First-principles data

When AgCuScF6 (space group C2/c, no. 15) is calculated with r2SCAN, the compression modulus is 43 GPa. We ran PBEsol on MnCo7 (space group P-6m2, no. 187) (remark: doubtful) and found that its compression modulus is 227 GPa. When zincblende CoO is calculated with r²SCAN+U, the compression modulus is 144 GPa. In the lab, CoO (rock salt, Fm-3m) shows a bulk modulus of 183.9 GPa (single crystal, 303 K, adiabatic, Hill average, ultrasonic pulse). We ran r2SCAN on Ca6Mg20In3 (space group R-3m) and found that its compression modulus is 35 GPa. When MoMnRh2 (space group I4/mmm, no. 139) is calculated with r2SCAN, the compression modulus is 219 GPa. We ran r²SCAN+rVV10 on BaSe2 (space group C2221, no. 20) and found that its compression modulus is 35 GPa. We ran r2SCAN on InAlSe3 (space group P61, no. 169) and found that its compression modulus is 29 GPa. When VAs2O7 (space group P21, no. 4) is calculated with r²SCAN+U, the compression modulus is 55 GPa. When Cu2HgBr2ClI (space group P1) is calculated with PBEsol, the compression modulus is 20 GPa. When C9H9NO2S (space group P-1, no. 2) is calculated with r²SCAN+rVV10, the compression modulus is 14 GPa. We ran r2SCAN on MnNi3Ge2 (space group P63/mmc, no. 194) and found that its compression modulus is 150 GPa. We ran SevenNet-l3i5 (machine-learned potential) on RbKMgGeO4 (space group I-4, no. 82) and found that its compression modulus is 54 GPa. We ran r2SCAN on La2Pt5Si2 (space group P4/mmm, no. 123) and found that its compression modulus is 138 GPa. When HfRhP (space group Pnma, no. 62) is calculated with PBEsol, the compression modulus is 227 GPa. We ran r2SCAN on ScFe6Al6 (space group Immm) and found that its compression modulus is 128 GPa. We ran PBEsol on Nb3VSi2C2 (space group P3m1, no. 156) and found that its compression modulus is 219 GPa. We ran r²SCAN+rVV10 on Te2O3F2 (space group P-1, no. 2) and found that its compression modulus is 34 GPa. When ZrMoN2 (space group Pnma) is calculated with r2SCAN, the compression modulus is 300 GPa. We ran r²SCAN+rVV10 on SrZnBiSb (space group I4/mmm, no. 139) and found that its compression modulus is 42 GPa. We ran r2SCAN on Dy2Au2In (space group P4/mbm, no. 127) and found that its compression modulus is 92 GPa. When MgGa (space group I41/a) is calculated with r2SCAN, the compression modulus is 57 GPa. When Ba3CdO4 (space group Cmmm, no. 65) is calculated with PBEsol, the compression modulus is 65 GPa. When YScNi2 (space group P4/mmm, no. 123) is calculated with r2SCAN, the compression modulus is 101 GPa. When Ta2Mo5 (space group R-3m, no. 166) is calculated with PET-OMat-S (machine-learned potential), the compression modulus is 237 GPa.